Calculated properties

GaZnScHf in F-43m, no. 216
functional: WC
density of states within about 0.2 eV of the Fermi level: 0.466 states/eV per atom
mean Fermi velocity: 3.207 10⁵ m/s

HgLaKBr$_6$ in P-31c, no. 163
functional: r2SCAN+rVV10
nearest neighbours (Hg–Br): 2.82 Å
nearest neighbours (La–Br): 2.95 Å
nearest neighbours (K–Br): 3.23 Å

Sn$_2$AgLi$_2$ in I4$_1$/amd, no. 141
functional: r2SCAN
wavelength (dip in reflectance): 550 nm
reflectance (dip in reflectance): 33 %

TcLi$_8$O$_6$ in R-3, no. 148
functional: r2SCAN
electron mass (in the ab plane): 5.6 m_e
electron mass (along c): 28 m_e

Mg$_{30}$CuSrO$_{32}$ in P4/mmm, no. 123
functional: r2SCAN+U
field gradient Vzz (Sr): 4.85 ×10²¹ V/m²
field gradient's asymmetry (Sr): 0.00
quadrupole coupling size (Sr): 35.8 MHz
highest NQR line (Sr): 5.97 MHz
field gradient Vzz (Cu): 18.2 ×10²¹ V/m²
field gradient's asymmetry (Cu): 0.00

RuZrF$_8$ in P4/mmm, no. 123
functional: r2SCAN+rVV10
density: 4.63 g/cm³
energy above competing phases: 212 meV/atom
cohesive energy: 4.78 eV/atom

In$_5$TlS$_7$ in P2$_1$/m, no. 11
functional: r2SCAN + SOC
valence spin splitting: 0.00 meV
valence spin splitting coefficient α: 0.00 eV Å
conduction spin splitting: 0.00 meV
conduction spin splitting coefficient α: 0.00 eV Å

amorphous Nb39Hf33Zr28 oxide
functional: r2SCAN+rVV10
remark: a learned potential made the glass
mean Born charge (Hf): 5.23 e
mean Born charge (Nb): 5.93 e
mean Born charge (O): -2.51 e
mean Born charge (Zr): 5.35 e

SrRbAs in P4/nmm, no. 129
functional: WC
lowest optical phonon at the zone centre (negative if imaginary): 26.08 cm⁻¹

C$_4$H$_4$F$_3$LiO$_6$S in P2$_1$/c, no. 14
functional: r2SCAN+rVV10 shifted to the HSE06 gap
refractive index at long wavelengths: 1.50
electronic permittivity: 2.26
refractive index at 589 nm: 1.51
birefringence at long wavelengths: 0.061
birefringence at 589 nm: 0.063
Abbe number: 79

TlCu7O4 in C2/m
functional: r2SCAN
hole mass (harmonic mean over directions): 0.505 m_e

Sn$_4$NiCo in P4/mmm, no. 123
functional: PBEsol
lowest optical phonon at the zone centre (negative if imaginary): 73.30 cm⁻¹
resistivity from phonons at 300 K (in the basal plane): 10.02 μΩ cm
resistivity from phonons at 300 K (along c): 12.36 μΩ cm
electron-phonon coupling constant λ: 0.211
electrons' mean free path at 300 K: 15.63 nm